DFT results

compound; space group; method; result
AgPt₉Sn₂; P4/mmm; r²SCAN; "CIELAB lightness L* 85; colour parameter a* -2; CIELAB b* (+ yellow, − blue) 7; C* (CIELAB color) 7"
CaNi; R-3m; r²SCAN+rVV10; "CIELAB lightness L* 71; colour parameter a* 2; CIELAB b* (+ yellow, − blue) -5"
BaRh2Zn3; Cmcm; r²SCAN; "CIELAB lightness L* 81; colour parameter a* -1; CIELAB b* (+ yellow, − blue) 8; C* (CIELAB color) 8"
AgGeSc; P-6m2; r²SCAN; "CIELAB lightness L* 77; colour parameter a* 0.00; CIELAB b* (+ yellow, − blue) 0.00; C* (CIELAB color) 1"
Ag₂AlZr; Fm-3m; r²SCAN; "CIELAB lightness L* 70; colour parameter a* 4; CIELAB b* (+ yellow, − blue) -1; C* (CIELAB color) 5"
H₃RuTh; Cmcm; r²SCAN; "CIELAB lightness L* 70; colour parameter a* 0.00; CIELAB b* (+ yellow, − blue) -2; C* (CIELAB color) 2"
Pt₅Si₂Sr; Immm; r²SCAN; "CIELAB lightness L* 78; colour parameter a* 3; CIELAB b* (+ yellow, − blue) 0.00; C* (CIELAB color) 3"
Al₄CrMn; P4/mmm; r²SCAN; "CIELAB lightness L* 75; colour parameter a* 1; CIELAB b* (+ yellow, − blue) -6; C* (CIELAB color) 6"
AlCo₂Si; P4/mmm; r²SCAN; "CIELAB lightness L* 69; colour parameter a* -2; CIELAB b* (+ yellow, − blue) -6; C* (CIELAB color) 7"
CInIrSr₂; P4/mmm; r²SCAN; "CIELAB lightness L* 81; colour parameter a* -2; CIELAB b* (+ yellow, − blue) 15; C* (CIELAB color) 15"
CaGe₂IrPt; P4/nmm; r²SCAN; "CIELAB lightness L* 79; colour parameter a* -1; CIELAB b* (+ yellow, − blue) 5; C* (CIELAB color) 5"
Ir2FeAl; P4/mmm; r²SCAN; "CIELAB lightness L* 79; colour parameter a* 0.00; CIELAB b* (+ yellow, − blue) 3; C* (CIELAB color) 3"
B₂Ni₈YZr; P6/mmm; r²SCAN; "CIELAB lightness L* 83; colour parameter a* 0.00; CIELAB b* (+ yellow, − blue) -1; C* (CIELAB color) 1"
CuMg₂Zn₃; R-3m; r²SCAN; "CIELAB lightness L* 89; colour parameter a* 2; CIELAB b* (+ yellow, − blue) -2; C* (CIELAB color) 2"
IrTe₄Ti; P2/m; r²SCAN+rVV10; "CIELAB lightness L* 71; colour parameter a* 3; CIELAB b* (+ yellow, − blue) 1; C* (CIELAB color) 3"
CuPd₁₄Ta; P4/mmm; r²SCAN; "CIELAB lightness L* 84; colour parameter a* 1; CIELAB b* (+ yellow, − blue) 3; C* (CIELAB color) 3"